Calculated properties

Q: What does the RPA on two polymorphs (on r2SCAN's orbitals) give for AgScS2 (space group No. 160)?
A: The RPA energy relative to the other polymorph is -2 meV per atom.